Simulation summary

Within HSE06, SrSnN2 (I-42d) is found to have a unit cell volume of 271.9 Å³ and a number of formula units Z of 4.
FeCl2F6 (R-3) was studied in rev-vdW-DF2, where its unit cell volume (hexagonal axes) equals 402.8 Å³ and its number of formula units Z equals 3.
Within r2SCAN, Hf6CN3 (Pm) is found to have a unit cell volume (10 atoms) of 139.8 Å³.
Au2Na4CS (Amm2) was studied in PET-OMAD-S (machine-learned potential), where its unit cell volume (Z = 2) equals 308.7 Å³.
WMnYNaO6 (Pc) was studied in HSE06, where its unit cell volume (20 atoms) equals 236.0 Å³.
Within r2SCAN0, alpha-CaH2 is found to have a unit cell volume of 141.5 Å³ and a number of atoms in the cell of 12.
Within MACE-MPA-0 (machine-learned potential), RuO2 (P42/mnm) is found to have a unit cell volume of 65.84 Å³, a number of atoms in the cell of 6 and a volume per atom of 10.97 Å³.
Within BEEF-vdW, Sc2MgTe4 (R-3m) is found to have a unit cell volume (hexagonal axes) of 642.9 Å³ and a number of atoms in the cell of 21.